With r2SCAN+rVV10, we obtain for C8H12N6O6 (P21/c) a hole mass along the a-axis of 1.7 m0.
Calculations on PdAu2In (P4/mmm) with hybrid DFT (HSE06) yield a density of states N(E) averaged over approximately EF ± 0.2 eV of 0.320 states/eV per atom and a mean Fermi velocity ⟨vF⟩ of 9.964 10⁵ m/s.
With r2SCAN+rVV10, we obtain for Os-189 Moessbauer spectrometry of OsOBrCl (Imm2) an osmium isomer shift δIS (rel. to Ir-189 source) of 0.81 mm/s.
With PBE0, we obtain for a nearest-neighbor Al_Hf–Y_Hf pair in polar orthorhombic HfO2 (Pca2_1) (remark: the host may rearrange around Al_Hf–Y_Hf(+2); the host may rearrange around Al_Hf–Y_Hf(+1)) a double donor level (2+/+) above Ev of 0.86 eV.
With DFT (r2SCAN), we obtain for W3MoO12 (Pmm2) (at 12 GPa) a calculated bandgap of 0.7 eV.
Calculations on SrScBi2 (R-3m) with r2SCAN+rVV10 yield a bulk resistivity times mean free path along the axis where the product is largest of 37.5 ×10⁻¹⁶ Ω m².
With HSE06+SOC, we obtain for electrons in LuVO4 (Cmcm) a Seebeck coefficient at room temperature and a carrier concentration of 1e+18 cm⁻³ of -530 μV K⁻¹, a Seebeck coefficient at room temperature and a carrier concentration of 1e+19 cm⁻³ of -333 μV K⁻¹, a Seebeck coefficient at room temperature and a carrier concentration of 1e+20 cm⁻³ of -152 μV K⁻¹ and a Seebeck coefficient at room temperature and a carrier concentration of 1e+21 cm⁻³ of -43 μV K⁻¹.
Calculations on MgGa2SnAs4 (I-42m) (at a temperature of 600 K) with r2SCAN+rVV10 yield a κph ∥ a of 7.3 W m⁻¹ K⁻¹, a κL along b of 7.3 W m⁻¹ K⁻¹ and a κL along c of 6.9 W m⁻¹ K⁻¹.